Simulation summary

| formula | symmetry | theory | vanadium 3d density of states at the Fermi energy per eV per vanadium atom | manganese 3d density of states at the Fermi energy per eV per manganese atom |
|---|---|---|---|---|
| triclinic Mn$_2$V$_{13}$ | P$\bar{1}$, triclinic | r2SCAN meta-GGA | 1.05 | 0.53 |